Task: estimate the rVV10 result for InSnTe (R-3m).
Answer: cell volume V (hexagonal axes) 676.5 Å³ and number of formula units Z 6

Q: What does PET-OMat-S (machine-learned potential) give for HfVSb (I4/mmm)?
A: The cell volume V (12 atoms) is 231.6 Å³.